Calculations on Cs<sub>2</sub>O<sub>14</sub>Pu<sub>3</sub>Te<sub>2</sub> [P-1] with r2SCAN yield a minimum Pu–O interatomic distance of 1.77 Å, a minimum Te–O interatomic distance of 1.85 Å and a minimum Cs–O interatomic distance of 3.03 Å.
Calculations on Ba<sub>2</sub>PtRh<sub>3</sub>Sn<sub>4</sub> [P-4m2] with r2SCAN yield a minimum Pt–Sn interatomic distance of 2.69 Å, a minimum Rh–Sn interatomic distance of 2.69 Å and a minimum Ba–Rh interatomic distance of 3.51 Å.
With r2SCAN, we obtain for Ge<sub>3</sub>Sc<sub>5</sub> [I4/mcm] a minimum Sc–Ge interatomic distance of 2.73 Å.
With r2SCAN+rVV10, we obtain for InSbSe<sub>5</sub>Sn<sub>2</sub> [Cmc2<sub>1</sub>] a minimum In–Se interatomic distance of 2.54 Å, a minimum Sb–Se interatomic distance of 2.72 Å and a minimum Sn–Se interatomic distance of 2.81 Å.
With r2SCAN+rVV10, we obtain for Cu<sub>2</sub>K<sub>2</sub>NpTe<sub>4</sub> [C2/m] a minimum Cu–Te interatomic distance of 2.63 Å, a minimum Np–Te interatomic distance of 3.04 Å and a minimum K–Te interatomic distance of 3.47 Å.
With r2SCAN+U, we obtain for Br<sub>8</sub>In<sub>2</sub>SnU [P-1] a minimum U–Br interatomic distance of 2.74 Å, a minimum Sn–Br interatomic distance of 2.92 Å and a minimum In–Br interatomic distance of 3.03 Å.
Calculations on Co<sub>2</sub>IrRh<sub>9</sub> [P4/mmm] with r2SCAN yield a minimum Co–Rh interatomic distance of 2.63 Å, a distance between nearest rhodium atoms of 2.64 Å and a minimum Rh–Ir interatomic distance of 2.68 Å.
With r2SCAN, we obtain for Ba<sub>3</sub>In<sub>4</sub>Sn<sub>2</sub> [C2/m] a distance between nearest indium atoms of 2.83 Å, a minimum In–Sn interatomic distance of 2.88 Å and a minimum Ba–In interatomic distance of 3.56 Å.